DFT results

r²SCAN run on PbPa2O6 (P-3m1), at 300 K finished: lattice thermal conductivity = 3.0 W/m-K, κL (isotopically pure) = 3.0 W/m-K, κph with boundary scattering for 100 nm grains = 2.5 W/m-K, phonon thermal diffusivity = 1.2 mm²/s, volumetric specific heat at constant volume = 2.41 MJ/(m³ K), heat-capacity-weighted anharmonic linewidth (% of frequency) = 4.6
r²SCAN run on Y3(BO3)S3 (P-1), at 600 K finished: lattice thermal conductivity κL in the a direction = 2.0 W/m-K, lattice contribution to the b-axis thermal conductivity = 1.5 W/m-K, lattice thermal conductivity along the c axis = 1.7 W/m-K
r²SCAN+U run on MnPdAsO6 (C2/c), at 300 K finished: lattice thermal conductivity κL in the a direction = 18 W/m-K, lattice contribution to the b-axis thermal conductivity = 15 W/m-K, lattice thermal conductivity along the c axis = 6.9 W/m-K
r²SCAN+rVV10 run on MnPS4 (C2/m), at 600 K (remark: metallic, and in good metals electrons carry most of the heat; the lattice part leaves out scattering by electrons, so may be too high) finished: lattice thermal conductivity = 9.4 W/m-K, κL (isotopically pure) = 9.4 W/m-K, κph with boundary scattering for 100 nm grains = 7.1 W/m-K, phonon thermal diffusivity = 4.2 mm²/s, volumetric specific heat at constant volume = 2.23 MJ/(m³ K), heat-capacity-weighted anharmonic linewidth (% of frequency) = 2.9